First-principles data

1. C$_{8}$H$_{7}$NO$_{2}$S (P2$_{1}$/c): r²SCAN + SOC magnitude of the valence-band spin splitting 0.00 meV, linear spin-splitting coefficient for holes 0.00 eV Å, spin-orbit-induced spin splitting in the conduction band 0.00 meV, conduction-band spin-splitting coefficient α 0.00 eV Å
2. LaCuTe$_{2}$ (P2/m), at 300 K: r²SCAN+rVV10 lattice thermal conductivity κ$_{L}$ 2.5 W/m·K, lattice thermal conductivity without isotope scattering 2.5 W/m·K, polycrystalline lattice thermal conductivity (100 nm grain size) 1.6 W/m·K, lattice contribution to the thermal diffusivity 1.9 mm²/s, isochoric volumetric heat capacity 1.34 MJ/(m³ K), heat-capacity-weighted anharmonic phonon linewidth as a percentage of frequency 1.8
3. KU$_{2}$(PO$_{4}$)$_{3}$ (R-3c): r²SCAN+U E_above_hull 0.0 meV/atom, density 4.36 g cm⁻³
4. BaCr2O4 (Pmmn): r²SCAN+U magnetic moment per atom 0.00 μB per atom
5. TlAg$_{2}$HgF$_{8}$ (F222): r²SCAN Curie–Weiss temperature 5.3 K
6. UCoGa (P-62m): r²SCAN density 12.2 g cm⁻³; vs measured: density = 11.96 g/cm³ (300 K)
7. copper monotelluride (CuTe) (C2/m): r²SCAN width of the photon-energy range with hyperbolic dispersion 1.08 eV, mean ε2 over 800–2500 nm (interband only, no Drude term) 22
8. PdPt$_{2}$Bi$_{2}$ (R-3m): r²SCAN compression modulus 120 GPa